TaRhS₄ in #31 was studied in r2SCAN+rVV10, where its electron mass (along a) equals 0.45 m_e, its electron mass (along c) equals 6.6 m_e and its electron mass (along b) equals 10 m_e.

Within r2SCAN meta-GGA, ZnRuSbO6 in P42nm is found to have an electron mass (in the ab plane) of 2.0 m_e and an electron mass (along c) of 3.2 m_e.

Within r2SCAN meta-GGA, CuVF6 in I4/mmm is found to have an electron mass (in the ab plane) of 0.83 m_e.

Within r2SCAN meta-GGA, KTlMg2F6 in P4/mmm is found to have an electron mass (in the ab plane) of 0.46 m_e.